Within DFT-r2SCAN, brownmillerite Sr2In2O5 (space group Ima2) is found to have a density of 5.74 g/cm³, an energy above competing phases of 47 meV/atom and a cohesive energy of 4.87 eV/atom.
Within DFT-r2SCAN, RaMg2N2 (space group I4/mcm) is found to have a density of 5.17 g/cm³, an energy above competing phases of 205 meV/atom and a cohesive energy of 3.44 eV/atom.
chalcopyrite zinc germanium arsenide (space group I-42d) (start: r²SCAN) was studied in G0W0@r²SCAN, where its least direct gap by G0W0 from r2SCAN equals 1.02 eV and its excess of the least direct gap over the band gap by G0W0 from r2SCAN equals 0.00 eV. As measured, it has a band gap of 1.15 eV (chalcopyrite, 300 K).
Sr2AgCs2I5 (space group P4/mmm) was studied in rev-vdW-DF2, where its formation energy equals -1.31 eV per atom.
CoScSi3 (space group Cmmm) was studied in DFT-r2SCAN, where its magnetic moment equals 0.00 μB per atom.
MgCuCsSe2 (space group I-4m2) was studied in a calculation of effective masses (r²SCAN on HSE06's structure, without spin-orbit coupling), where its electron mass in the lightest direction equals 0.23 mₑ, its electron mass in the heaviest direction equals 0.24 mₑ, its density-of-states mass of the electrons equals 0.22 mₑ, its electrons' distance to the next band at their edge equals 1.27 eV, its electrons' least distance to the next band, among the states near their edge equals 1.09 eV and its mean hole mass equals 1.54 mₑ.
Within DFT-r2SCAN, Bi2SeSI2 (space group Pmc21) is found to have a formation energy of -0.56 eV per atom.
Within DFT-PBE, HfSiC2 (space group R3m) ((0001) plane strained biaxially by +0.75%) is found to have a static dielectric constant of 16.6.
Within r²SCAN+D4, Si2H5Cl3 (space group P21) is found to have a theoretical band gap of 6.13 eV.
Within DFT (LDA), D022 vanadium trialuminide (space group I4/mmm) is found to have a mean Fermi velocity of 2.103 10⁵ m/s.
Zn2H2BF5 (space group Cm) was studied in DFT-r2SCAN, where its theoretical least direct gap equals 4.99 eV.
KTaF6 (space group P42/mcm) was studied in DFT-r2SCAN, where its electronic permittivity equals 2.03.
Within Tersoff (force field), wurtzite gallium arsenide (uniaxially strained by +1.2% along [0001]) is found to have a lowest optical phonon at the zone centre (negative if imaginary) of 93.18 cm⁻¹.
Within DFT-PBEsol, GaPt2Sc (space group Fm-3m) is found to have a density of states within about 0.2 eV of the Fermi level of 0.443 states/eV per atom and a mean Fermi velocity of 7.047 10⁵ m/s.
cubic HfCaF6 was studied in DFT-r2SCAN, where its density equals 3.59 g/cm³ and its cohesive energy equals 5.85 eV/atom.
Within DFT-r2SCAN, hexagonal Y3Ge5 (space group P-62c) is found to have a formation energy of -0.77 eV per atom.